Calculated properties

SrSnO3/KTa0.75Sb0.25O3 heterojunction, pseudomorphic on SrSnO3(001); a dielectric-dependent hybrid with spin–orbit coupling (remark: this method failed a lab check: barrier for electrons); CBO (KTa0.75Sb0.25O3 − SrSnO3) -0.014 eV
In0.875Al0.125As0.8125Sb0.1875/Al0.6875Ga0.3125As0.25Sb0.75 heterojunction, pseudomorphic on GaSb(001); HSE06 with spin–orbit coupling; CBO (Al0.6875Ga0.3125As0.25Sb0.75 − In0.875Al0.125As0.8125Sb0.1875) 1.065 eV; VBO (In0.875Al0.125As0.8125Sb0.1875 − Al0.6875Ga0.3125As0.25Sb0.75) -0.152 eV; theoretical band gap Eg of In0.875Al0.125As0.8125Sb0.1875 0.362 eV; theoretical band gap Eg of Al0.6875Ga0.3125As0.25Sb0.75 1.275 eV
β-Al1.25In0.5Ga0.25O3/β-Al0.25In0.25Ga1.5O3 heterojunction, pseudomorphic on β-Al1.25In0.5Ga0.25O3(010); a dielectric-dependent hybrid with spin–orbit coupling; CBO (β-Al0.25In0.25Ga1.5O3 − β-Al1.25In0.5Ga0.25O3) -0.413 eV; theoretical band gap Eg of β-Al1.25In0.5Ga0.25O3 5.591 eV; theoretical band gap Eg of β-Al0.25In0.25Ga1.5O3 4.979 eV
ZnTe/ZnSe on ZnSe0.5Te0.5(001); HSE06 with spin–orbit coupling; CBO (ZnSe − ZnTe) -0.868 eV; VBO (ZnTe − ZnSe) 0.896 eV; theoretical band gap Eg of ZnTe 2.02 eV; theoretical band gap Eg of ZnSe 2.05 eV [measured: the interface of ZnTe with ZnSe: valence band offset = 0.98 eV (in size)]
Hg0.4375Cd0.5625S/InP heterojunction, pseudomorphic on MgS0.1875Se0.8125(110); HSE06 with spin–orbit coupling (remark: this method failed a lab check: barrier for electrons); CBO (InP − Hg0.4375Cd0.5625S) 0.577 eV
KNb0.25Sb0.75O3/KNbO3 on PrScO3(001); a dielectric-dependent hybrid with spin–orbit coupling (remark: this method failed a lab check: barrier for electrons); CBO (KNbO3 − KNb0.25Sb0.75O3) 0.385 eV
In0.25Ga0.75As0.625Sb0.375/GaAs0.5625Sb0.4375 heterojunction, pseudomorphic on InP(001); HSE06 with spin–orbit coupling; CBO (GaAs0.5625Sb0.4375 − In0.25Ga0.75As0.625Sb0.375) 0.149 eV; VBO (In0.25Ga0.75As0.625Sb0.375 − GaAs0.5625Sb0.4375) 0.046 eV; theoretical band gap Eg of In0.25Ga0.75As0.625Sb0.375 0.496 eV; theoretical band gap Eg of GaAs0.5625Sb0.4375 0.690 eV
InAs0.375P0.625/In0.875Al0.125As heterojunction, pseudomorphic on GaSb(110); HSE06 with spin–orbit coupling; CBO (In0.875Al0.125As − InAs0.375P0.625) -0.043 eV; VBO (InAs0.375P0.625 − In0.875Al0.125As) -0.132 eV; theoretical band gap Eg of InAs0.375P0.625 0.579 eV; theoretical band gap Eg of In0.875Al0.125As 0.404 eV
Al0.4375Ga0.5625As0.4375Sb0.5625/AlAs0.8125Sb0.1875 heterojunction, pseudomorphic on InP(001); HSE06 with spin–orbit coupling; CBO (AlAs0.8125Sb0.1875 − Al0.4375Ga0.5625As0.4375Sb0.5625) -0.315 eV; VBO (Al0.4375Ga0.5625As0.4375Sb0.5625 − AlAs0.8125Sb0.1875) 0.522 eV; theoretical band gap Eg of Al0.4375Ga0.5625As0.4375Sb0.5625 1.284 eV; theoretical band gap Eg of AlAs0.8125Sb0.1875 1.491 eV
In0.6875Al0.3125As/Al0.3125Ga0.6875As0.6875Sb0.3125 heterojunction, pseudomorphic on InP(001); HSE06 with spin–orbit coupling; CBO (Al0.3125Ga0.6875As0.6875Sb0.3125 − In0.6875Al0.3125As) 0.359 eV; VBO (In0.6875Al0.3125As − Al0.3125Ga0.6875As0.6875Sb0.3125) -0.300 eV; theoretical band gap Eg of In0.6875Al0.3125As 1.003 eV; theoretical band gap Eg of Al0.3125Ga0.6875As0.6875Sb0.3125 1.062 eV
AlAs0.75P0.25/GaAs0.1875P0.8125 heterojunction, pseudomorphic on In0.125Ga0.875P(001); HSE06 with spin–orbit coupling; CBO (GaAs0.1875P0.8125 − AlAs0.75P0.25) 0.497 eV; VBO (AlAs0.75P0.25 − GaAs0.1875P0.8125) -0.204 eV; theoretical band gap Eg of AlAs0.75P0.25 1.795 eV; theoretical band gap Eg of GaAs0.1875P0.8125 2.088 eV
La0.5Y0.5Al0.25Sc0.75O3/BiScO3 heterojunction, pseudomorphic on La0.5Y0.5Al0.25Sc0.75O3(001); a dielectric-dependent hybrid with spin–orbit coupling (remark: this method failed a lab check: barrier for electrons); CBO (BiScO3 − La0.5Y0.5Al0.25Sc0.75O3) -1.823 eV